DFT-PBEsol run on Cs2Sr2SbAs (P4mm) finished: C13 = 12.05 GPa, C33 = 29.27 GPa, C44 = 4.27 GPa, VRH Poisson's ratio = 0.302, vL (polycrystal) = 2.594 km/s, aggregate shear-wave velocity VS = 1.382 km/s
DFT-PBEsol run on barium molybdenum fluoride BaMoF6 (R-3) finished: C13 = 25.30 GPa, C33 = 34.60 GPa, C44 = 30.61 GPa, maximum site-projected spin moment = 1.232 μ_B, VRH Poisson's ratio = 0.293, vL (polycrystal) = 3.773 km/s